DFT results

DFT (PBEsol) gives AlB2-type YB2 a crystallographic density Dx of 5.17 g/cm³ and a total DOS at the Fermi energy of 0.33 per eV per atom. Experiment gives it a density of 5.05 g/cm³ (AlB2 type, calculated from lattice parameters).

r2SCAN meta-GGA gives NaEuCu2F8 (No. 97) a net spin moment of 0.67 μB/atom.

r2SCAN meta-GGA predicts that Rb2Pd3Te4 (No. 69) has a crystallographic density Dx of 5.73 g/cm³, an energy relative to the most stable decomposition products of -24 meV atom⁻¹ and a cohesive energy per atom of 3.27 eV atom⁻¹.

r2SCAN+rVV10 predicts that Cs6OS2 (No. 87) has a crystallographic density Dx of 4.54 g/cm³ and a cohesive energy per atom of 2.76 eV atom⁻¹.

r2SCAN+rVV10 predicts that Ta3O7F (No. 51) has a crystallographic density Dx of 7.68 g/cm³, an energy relative to the most stable decomposition products of 42 meV atom⁻¹ and a cohesive energy per atom of 7.33 eV atom⁻¹.

r2SCAN meta-GGA gives CaRe2O8 (C2/m) a crystallographic density Dx of 4.39 g/cm³ and a cohesive energy per atom of 5.79 eV atom⁻¹. Experiment gives CaRe2O8 (phase not stated) a density of 4.94 g/cm³.

VASP (PBEsol with hybrid band edges) gives ZnSe, doped with 10^17 cm⁻³ As, grown at 800 °C with anion share 0.5 a log10 of the hole concentration in cm⁻³ of 10.65, a log10 of the solubility limit in cm⁻³ of 16.30 and a thermodynamic supersaturation of 0.182 eV.

r2SCAN meta-GGA predicts that Li3BaCu2Si2 (No. 166) (wavelength: 633, thickness: 10) has a minimum plasma frequency over polarization directions of 1.37 eV, a principal plasma energy ratio ħω_p,mid/ħω_p,max of 1, an energy width ΔE of the transparent range above the lowest plasmon resonance of 0.00 eV, a R at 633 nm of 47 %, a negative of the ratio of the real to the imaginary part of the permittivity at 633 nm of 0.00 and a L* of 76.